Computed values

## C4H4N4Cl2 (P21/c)
r2SCAN+rVV10 results
bulk elastic modulus: 16 GPa

## Y<sub>2</sub>Ni<sub>2</sub>Au (#127)
r²SCAN results
bulk elastic modulus: 98 GPa

## PbGe<sub>3</sub>Te<sub>4</sub> (#221)
r2SCAN+rVV10 results
bulk elastic modulus: 51 GPa

## NbPtGe (P21/m)
GGA-PBEsol results
bulk elastic modulus: 214 GPa

## AgF<sub>2</sub> (#140)
r²SCAN results
bulk elastic modulus: 64 GPa

## CaZrP<sub>2</sub> (#166)
r²SCAN results
bulk elastic modulus: 86 GPa

## CsBeP (#187)
GGA-PBEsol results
bulk elastic modulus: 45 GPa

## Y<sub>5</sub>Rh<sub>2</sub>Te (#140)
r²SCAN results
bulk elastic modulus: 64 GPa

## Sr<sub>8</sub>RhAgAu<sub>2</sub> (#10)
r²SCAN results
bulk elastic modulus: 22 GPa

## Np2Rh2In (P4/mbm)
r²SCAN results
bulk elastic modulus: 105 GPa

## Ag<sub>2</sub>BeSiS<sub>4</sub> (#7)
r²SCAN results
bulk elastic modulus: 73 GPa

## W2Mn4GeSi (P4/mmm)
r²SCAN results
bulk elastic modulus: 275 GPa

## Mg6S5Se (R3m)
PET-OMAD-S (machine-learned potential) results
bulk elastic modulus: 54 GPa

## Bi<sub>2</sub>Te<sub>2</sub>S (#12)
r2SCAN+D3(BJ) results
bulk elastic modulus: 31 GPa

## ScHf<sub>7</sub>Os<sub>8</sub> (#123)
r²SCAN results
bulk elastic modulus: 228 GPa

## YAsS (I4/mmm)
r²SCAN results
bulk elastic modulus: 92 GPa